## Ca₃N₈Ta₃Zr (space group R3̄m, rhombohedral)
r2SCAN meta-GGA results
density of electronic states at ε_F: 0.15 per eV per atom

## SrMgCu2Si2 (space group P-3m1)
r2SCAN meta-GGA results
unscreened plasma energy of the conduction electrons: 4.78 eV
minimum Drude plasma frequency over polarization directions: 4.07 eV
lowest-energy plasmon: 1.82 eV
transparency bandwidth above the plasmon resonance: 0.00 eV
α_s (opaque sample): 49 %
visible light transmittance of a 10 nm film: 40 %

## B₆O₁₃Zn₄ (space group I4̄3m, cubic), (111)-oriented surface
DFT (PBEsol) results
remark: may be polar
E_surf: 1.28 J m-2

## CdHf₂ (space group I4/mmm, tetragonal)
r2SCAN meta-GGA results
per-atom electron population of the occupied Hf(5d) states: 3.2
DOS-weighted average of E − E_F over occupied Hf 5d states: -1.72 eV
per-atom electron population of the occupied Cd(4d) states: 9.9
DOS-weighted average of E − E_F over occupied Cd 4d states: -8.98 eV

## AuInTi₂ (space group P4/mmm, tetragonal)
r2SCAN meta-GGA results
mean atomic spin moment of titanium including its induced spin density: 1.11 μB

## CaSc2Te4 (space group P2/m)
AMSET without the carriers' screening of phonons (r2SCAN's bands fitted to HSE06's, with spin-orbit coupling) results
hole mobility at room temperature (AMSET): 136 cm²/Vs
p-type PF_max (AMSET, 300 K): 3.2 μW/(cm K²)
Seebeck coefficient calculated with AMSET at room temperature and a hole concentration of 10¹⁹ cm⁻³: 150 uV/K
peak p-type ZT at room temperature with an assumed lattice thermal conductivity: 0.09
hole drift mobility along the second-best axis at room temperature from AMSET: 171 cm²/Vs
polar optical phonon scattering rate of holes in the pure crystal at room temperature: 48.5 per ps

## Fm-3m ThP(100) on Fm-3m Ag(100)
r2SCAN+rVV10 results
interfacial work of separation: 1.44 J m-2
smallest cross-interface atomic separation: 3.21 Å
interfacial contact potential: -1.38 eV

## MgMn₃Se₃Te (space group P3m1, trigonal)
r2SCAN meta-GGA results
remark: not the ground state
lowest optical phonon frequency at Γ (imaginary shown as negative): 31.98 1/cm